crystal	space group	method	result
W$_4$GaS$_8$	F$\bar{4}$3m, cubic	r2SCAN	energy above hull 76 meV/atom; cohesive energy 5.26 eV/atom; states at Fermi level 0.63 per eV per atom; unenhanced Sommerfeld coefficient 19.4 mJ/(mol K²); density 7.58 g/cm³; formation energy with spin-orbit coupling -0.766 eV/atom
Ru2ZnSi	Cmcm	r2SCAN	energy above hull 32 meV/atom; cohesive energy 5.06 eV/atom; states at Fermi level 0.82 per eV per atom; unenhanced Sommerfeld coefficient 7.76 mJ/(mol K²); density 9.57 g/cm³
orthorhombic calcium ferrate(IV) (CaFeO3)	-	r2SCAN+U	energy above hull 0.0 meV/atom; states at Fermi level 0.12 per eV per atom; unenhanced Sommerfeld coefficient 1.40 mJ/(mol K²); density 4.46 g/cm³
GaAgPt$_2$Sc$_4$	R$\bar{3}$m, rhombohedral	r2SCAN	energy above hull 33 meV/atom; cohesive energy 5.05 eV/atom; states at Fermi level 0.56 per eV per atom; unenhanced Sommerfeld coefficient 10.48 mJ/(mol K²); density 8.43 g/cm³; formation energy with spin-orbit coupling -0.894 eV/atom
PuTh$_2$Se$_3$	P$\bar{3}$m1, trigonal	r2SCAN+rVV10	energy above hull 8 meV/atom; cohesive energy 5.88 eV/atom; states at Fermi level 0.71 per eV per atom; unenhanced Sommerfeld coefficient 10.02 mJ/(mol K²); density 10.15 g/cm³; formation energy with spin-orbit coupling -1.764 eV/atom
WTi$_3$N$_4$	Pm$\bar{3}$m, cubic	r2SCAN	energy above hull 138 meV/atom; cohesive energy 6.59 eV/atom; states at Fermi level 0.49 per eV per atom; unenhanced Sommerfeld coefficient 9.28 mJ/(mol K²); density 8.28 g/cm³; formation energy with spin-orbit coupling -1.432 eV/atom
Al$_3$IrBa	Pm$\bar{3}$m, cubic	r2SCAN	energy above hull 100 meV/atom; cohesive energy 4.54 eV/atom; states at Fermi level 0.17 per eV per atom; unenhanced Sommerfeld coefficient 2.05 mJ/(mol K²); density 6.04 g/cm³; formation energy with spin-orbit coupling -0.542 eV/atom
ordered Sr$_{0.5}$Ca$_{1.5}$Au	Pmc2$_1$, orthorhombic	r2SCAN	energy above hull 11 meV/atom; cohesive energy 3.11 eV/atom; states at Fermi level 0.73 per eV per atom; unenhanced Sommerfeld coefficient 5.19 mJ/(mol K²); density 5.53 g/cm³; formation energy with spin-orbit coupling -0.640 eV/atom
AgPd$_2$Mg$_8$	C2/m, monoclinic	r2SCAN	energy above hull 23 meV/atom; cohesive energy 2.58 eV/atom; states at Fermi level 0.31 per eV per atom; unenhanced Sommerfeld coefficient 8.0 mJ/(mol K²); density 4.13 g/cm³
AgBi2PdO6	R3	r2SCAN	energy above hull 85 meV/atom; cohesive energy 3.63 eV/atom; states at Fermi level 0.20 per eV per atom; unenhanced Sommerfeld coefficient 4.6 mJ/(mol K²); density 8.64 g/cm³; formation energy with spin-orbit coupling -0.679 eV/atom
Co$_9$La$_2$Ca	R$\bar{3}$m, rhombohedral	r2SCAN	energy above hull 109 meV/atom; cohesive energy 4.29 eV/atom; states at Fermi level 0.70 per eV per atom; unenhanced Sommerfeld coefficient 19.9 mJ/(mol K²); density 7.58 g/cm³
AuPd$_3$Te$_8$	C2/m, monoclinic	r2SCAN+rVV10	energy above hull 7 meV/atom; cohesive energy 3.37 eV/atom; states at Fermi level 0.56 per eV per atom; unenhanced Sommerfeld coefficient 15.7 mJ/(mol K²); density 8.58 g/cm³; formation energy with spin-orbit coupling -0.269 eV/atom
Sn$_3$AgCu$_4$La$_2$	P$\bar{4}$m2, tetragonal	r2SCAN	energy above hull 25 meV/atom; cohesive energy 4.05 eV/atom; states at Fermi level 0.37 per eV per atom; unenhanced Sommerfeld coefficient 8.7 mJ/(mol K²); density 7.88 g/cm³; formation energy with spin-orbit coupling -0.443 eV/atom
Sn$_3$Pt$_2$IrY$_3$	P$\bar{6}$2m, hexagonal	r2SCAN	energy above hull 0.0 meV/atom; cohesive energy 5.64 eV/atom; states at Fermi level 0.39 per eV per atom; unenhanced Sommerfeld coefficient 8.28 mJ/(mol K²); density 10.36 g/cm³; formation energy with spin-orbit coupling -1.115 eV/atom
SnAu$_8$Cu$_2$	Cmmm, orthorhombic	r2SCAN	energy above hull 71 meV/atom; cohesive energy 3.47 eV/atom; states at Fermi level 0.29 per eV per atom; unenhanced Sommerfeld coefficient 7.5 mJ/(mol K²); density 15.74 g/cm³; formation energy with spin-orbit coupling 0.023 eV/atom
Pt$_2$Pd$_2$Ru	R$\bar{3}$m, rhombohedral	r2SCAN	energy above hull 52 meV/atom; cohesive energy 5.15 eV/atom; states at Fermi level 1.45 per eV per atom; unenhanced Sommerfeld coefficient 17.10 mJ/(mol K²); density 15.82 g/cm³; formation energy with spin-orbit coupling 0.013 eV/atom